First-principles data

[r2SCAN] Ru3ZnSi2 [No. 123] (remark: metallic, and in good metals electrons carry most of the heat): B/G = 2.17, longitudinal speed of sound = 6.48 km/s, v_t = 3.46 km/s, average elastic wave velocity v_m = 3.86 km/s, θ_D = 493 K, κ_L,min = 1.4 W m-1 K-1
[r2SCAN] BaCaGa2Si2 [P63/mmc] (remark: metallic, and in good metals electrons carry most of the heat): B/G = 1.32, longitudinal speed of sound = 5.17 km/s, v_t = 3.18 km/s, average elastic wave velocity v_m = 3.50 km/s, θ_D = 362 K, κ_L,min = 0.77 W m-1 K-1
[r2SCAN] Ti4PN3 [No. 194] (remark: metallic, and in good metals electrons carry most of the heat): B/G = 1.46, longitudinal speed of sound = 9.62 km/s, v_t = 5.76 km/s, average elastic wave velocity v_m = 6.37 km/s, θ_D = 860 K, κ_L,min = 2.4 W m-1 K-1
[r2SCAN] La2AuSn [No. 38] (remark: metallic, and in good metals electrons carry most of the heat): B/G = 2.44, longitudinal speed of sound = 3.39 km/s, v_t = 1.75 km/s, average elastic wave velocity v_m = 1.95 km/s, θ_D = 186 K, κ_L,min = 0.39 W m-1 K-1
[r2SCAN] Sr2Ir4SnSb3 [No. 115] (remark: metallic, and in good metals electrons carry most of the heat): B/G = 2.97, longitudinal speed of sound = 4.06 km/s, v_t = 1.96 km/s, average elastic wave velocity v_m = 2.20 km/s, θ_D = 234 K, κ_L,min = 0.57 W m-1 K-1
[r2SCAN] Y8CoZn2 [No. 12] (remark: metallic, and in good metals electrons carry most of the heat): B/G = 2.18, longitudinal speed of sound = 4.00 km/s, v_t = 2.14 km/s, average elastic wave velocity v_m = 2.39 km/s, θ_D = 238 K, κ_L,min = 0.52 W m-1 K-1
[r2SCAN] Ag6AuGa [No. 123] (remark: metallic, and in good metals electrons carry most of the heat): B/G = 4.07, longitudinal speed of sound = 3.58 km/s, v_t = 1.54 km/s, average elastic wave velocity v_m = 1.74 km/s, θ_D = 201 K, κ_L,min = 0.56 W m-1 K-1
[r2SCAN] TaNbV2Ni2 [Amm2] (remark: metallic, and in good metals electrons carry most of the heat): B/G = 2.43, longitudinal speed of sound = 5.81 km/s, v_t = 3.00 km/s, average elastic wave velocity v_m = 3.35 km/s, θ_D = 416 K, κ_L,min = 1.1 W m-1 K-1
[r2SCAN] Hf5Zn3 [P4/mmm] (remark: metallic, and in good metals electrons carry most of the heat): B/G = 2.03, longitudinal speed of sound = 4.08 km/s, v_t = 2.23 km/s, average elastic wave velocity v_m = 2.48 km/s, θ_D = 277 K, κ_L,min = 0.67 W m-1 K-1
[r2SCAN] Ba5B4O10F2 [No. 15]: B/G = 2.65, longitudinal speed of sound = 4.60 km/s, v_t = 2.31 km/s, average elastic wave velocity v_m = 2.59 km/s, θ_D = 312 K, κ_L,min = 0.84 W m-1 K-1
[r2SCAN] Y3Zn7Ga4 [No. 12] (remark: metallic, and in good metals electrons carry most of the heat): B/G = 1.50, longitudinal speed of sound = 4.92 km/s, v_t = 2.92 km/s, average elastic wave velocity v_m = 3.23 km/s, θ_D = 369 K, κ_L,min = 0.88 W m-1 K-1
[r2SCAN] Sc3ZnIn [No. 63] (remark: metallic, and in good metals electrons carry most of the heat): B/G = 1.79, longitudinal speed of sound = 5.06 km/s, v_t = 2.86 km/s, average elastic wave velocity v_m = 3.18 km/s, θ_D = 341 K, κ_L,min = 0.78 W m-1 K-1
[r2SCAN] cubic double perovskite Sr2MgTeO6 [No. 225]: B/G = 1.46, longitudinal speed of sound = 6.78 km/s, v_t = 4.06 km/s, average elastic wave velocity v_m = 4.49 km/s, θ_D = 577 K, κ_L,min = 1.5 W m-1 K-1
[r2SCAN] Sr3VO6 [No. 36]: B/G = 2.23, longitudinal speed of sound = 4.97 km/s, v_t = 2.63 km/s, average elastic wave velocity v_m = 2.94 km/s, θ_D = 343 K, κ_L,min = 0.87 W m-1 K-1
[r2SCAN] SmCuP2 [No. 139] (remark: metallic, and in good metals electrons carry most of the heat): B/G = 1.58, longitudinal speed of sound = 5.56 km/s, v_t = 3.26 km/s, average elastic wave velocity v_m = 3.61 km/s, θ_D = 414 K, κ_L,min = 0.99 W m-1 K-1
[r2SCAN] Nb3CrB7 [Cmcm] (remark: metallic, and in good metals electrons carry most of the heat): B/G = 1.31, longitudinal speed of sound = 9.27 km/s, v_t = 5.70 km/s, average elastic wave velocity v_m = 6.29 km/s, θ_D = 893 K, κ_L,min = 2.6 W m-1 K-1
[r2SCAN] MgIr4Sn6 [No. 121] (remark: metallic, and in good metals electrons carry most of the heat): B/G = 2.11, longitudinal speed of sound = 4.51 km/s, v_t = 2.43 km/s, average elastic wave velocity v_m = 2.71 km/s, θ_D = 292 K, κ_L,min = 0.68 W m-1 K-1
[r2SCAN] LaFeZnAl2 [No. 123] (remark: metallic, and in good metals electrons carry most of the heat): B/G = 1.51, longitudinal speed of sound = 5.15 km/s, v_t = 3.06 km/s, average elastic wave velocity v_m = 3.39 km/s, θ_D = 373 K, κ_L,min = 0.86 W m-1 K-1
[r2SCAN] Ba3Sn [No. 176] (remark: metallic, and in good metals electrons carry most of the heat): B/G = 1.65, longitudinal speed of sound = 2.06 km/s, v_t = 1.19 km/s, average elastic wave velocity v_m = 1.32 km/s, θ_D = 110 K, κ_L,min = 0.19 W m-1 K-1
[r2SCAN] Hf3Fe2Si3 [Cmcm] (remark: metallic, and in good metals electrons carry most of the heat): B/G = 1.58, longitudinal speed of sound = 5.44 km/s, v_t = 3.19 km/s, average elastic wave velocity v_m = 3.53 km/s, θ_D = 423 K, κ_L,min = 1.1 W m-1 K-1
[r2SCAN] Hf2RhCu3 [No. 99] (remark: metallic, and in good metals electrons carry most of the heat): B/G = 3.11, longitudinal speed of sound = 4.40 km/s, v_t = 2.09 km/s, average elastic wave velocity v_m = 2.35 km/s, θ_D = 282 K, κ_L,min = 0.78 W m-1 K-1
[r2SCAN] Ca8ZnGa2 [No. 12] (remark: metallic, and in good metals electrons carry most of the heat): B/G = 1.48, longitudinal speed of sound = 4.42 km/s, v_t = 2.63 km/s, average elastic wave velocity v_m = 2.92 km/s, θ_D = 276 K, κ_L,min = 0.54 W m-1 K-1
[r2SCAN] Bi6WO12 [R-3]: B/G = 2.39, longitudinal speed of sound = 3.37 km/s, v_t = 1.75 km/s, average elastic wave velocity v_m = 1.95 km/s, θ_D = 233 K, κ_L,min = 0.61 W m-1 K-1
[r2SCAN] ZnInGa2 [P4/mmm] (remark: metallic, and in good metals electrons carry most of the heat): B/G = 10.2, longitudinal speed of sound = 2.97 km/s, v_t = 0.88 km/s, average elastic wave velocity v_m = 1.00 km/s, θ_D = 111 K, κ_L,min = 0.37 W m-1 K-1